We ran HSE06 on CsVS<sub>2</sub>O<sub>8</sub> in #12 (remark: another spin order may be lower) and found that its total spin moment is 2.00 μB per formula unit.
When InSnTeI in Pmn21 is calculated with vdW-DF3-opt2, the magnetic moment is 0.00 μB per formula unit.
When TlCuMnN<sub>2</sub> in #115 is calculated with HSE06 (remark: another spin order may be lower), the M<sub>tot</sub> per f.u. is 2.75 μB.
We ran r2SCAN on Na4Np3TcN8 in R-3m and found that its magnetic moment is 0.00 μB per formula unit.